First-principles data

crystal, symmetry, functional, resistivity–mean free path product along the worst axis [×10⁻¹⁶ Ω m²]
CuAu2GeSe4, I-4, DFT (r2SCAN), 31.1
Rb2K3BaBr6, C2/m, r²SCAN+rVV10, 139